Computed values

r2SCAN meta-GGA predicts that LuLa₃SrSi₃O₁₃ in #4 has a net magnetic moment of 0.00 μB/formula unit.

r2SCAN+U predicts that the manganese chromium oxide Mn₂Cr₅O₁₂ in #2 has a total magnetic moment per formula unit of 20.00 μB.

r2SCAN+rVV10 gives C13H13ClCuN2O2 in P-1 a total magnetic moment per formula unit of 0.00 μB.

r2SCAN meta-GGA gives Zn₃B₇As₂N₇ in #143 a magnetic moment of 0.00 μB/formula unit.

rev-vdW-DF2 gives AlAsO₃ (aluminum arsenite) in #148 a magnetic moment of 0.00 μB/formula unit.

PBE+D3 gives inverse spinel nickel ferrite in #74 (remark: D3 may have made this false) a net magnetic moment of 1.96 μB per formula unit.

r2SCAN meta-GGA predicts that the holmium iron carbide HoFeC₂ in #38 (remark: 4f moments left out) has a magnetic moment of 0.00 μB/formula unit.

r2SCAN meta-GGA predicts that the yttrium silicide Y₂Si₃ in #44 has a net magnetic moment of 0.00 μB/formula unit.

r2SCAN meta-GGA gives PdBe₂ intermetallic in #70 a net moment per formula unit of 0.00 μB.

r2SCAN+rVV10 gives SnCu₂Br₂F₄ in #139 a net moment per formula unit of 0.00 μB.

r2SCANh predicts that ZnGaBS4 in I-4 has a net moment per formula unit of 0.00 μB.

GGA-PBEsol predicts that the tantalum chromium tungsten nitride Ta₂CrWN₄ in #6 (remark: another spin order may be lower) has a magnetic moment per formula unit of 1.53 μB.

r2SCAN meta-GGA predicts that Co₂₄Pt₅ intermetallic in #217 has a magnetic moment of 46.71 μB/formula unit.

r2SCAN meta-GGA predicts that (H₃O)Na₂(HSO₄)(SO₄)·H₂O in #1 has a magnetic moment of 0.00 μB per formula unit.

r2SCAN meta-GGA predicts that W₃Al₂Li₂TeO₁₆ in #35 has a total magnetic moment of 0.00 μB per formula unit.

r2SCAN+rVV10 gives Cu₂In₃ intermetallic in #139 a net moment of 0.00 μB/formula unit.

r2SCAN+rVV10 predicts that the indium molybdenum nitride InMo₂N₃ in #187 has a total spin moment per formula unit of 0.00 μB.

BEEF-vdW gives WTi₅Al₂ intermetallic in #115 (remark: another spin order may be lower) a net magnetic moment of 1.18 μB/formula unit.

HISS gives MnAu3Cd in P21/m (remark: another spin order may be lower) a magnetic moment of 4.60 μB per formula unit.

HISS gives CoPdAu₂Ni₃ intermetallic in #44 (remark: another spin order may be lower) a total spin moment of 5.35 μB/formula unit.

GGA-PBEsol predicts that WMoCo₆ intermetallic in #187 has a net moment of 0.50 μB/formula unit.

r2SCAN meta-GGA predicts that Y4CoCu3 in Pm has a magnetic moment of 0.00 μB per formula unit.

r2SCAN+rVV10 gives the sodium barium telluride NaBa₂Te₃ in #12 a total magnetic moment of 0.00 μB per formula unit.

r2SCAN meta-GGA predicts that TbAgGa₂ intermetallic in #63 (remark: 4f moments left out) has a total spin moment of 0.00 μB/formula unit.

r2SCAN+rVV10 predicts that Rh4Zr3Te4 in P-43m has a net magnetic moment of 0.00 μB/formula unit.

r2SCAN meta-GGA gives Cs₃PO₄ (cesium phosphate) in #62 a magnetic moment of 0.00 μB per formula unit.

PBE+U gives the strontium lanthanum vanadium oxide Sr₂La₂V₄O₁₁ in #1 a magnetic moment per formula unit of 0.00 μB.

GGA-PBE predicts that FeF₄ (iron tetrafluoride) in #2 has a magnetic moment of 0.00 μB/formula unit.

r2SCAN meta-GGA gives the rhenium technetium carbide Re₃TcC₂ in #26 a magnetic moment per formula unit of 0.00 μB.

r2SCAN+rVV10 gives the zinc beryllium selenide ZnBeSe₂ in #33 a net moment of 0.00 μB/formula unit.

r2SCAN+D4 predicts that As3SeCl in P31m has a magnetic moment of 0.00 μB/formula unit.

r2SCAN+rVV10 predicts that CuSe₄S₂Br₂ in #2 has a net moment of 0.00 μB/formula unit.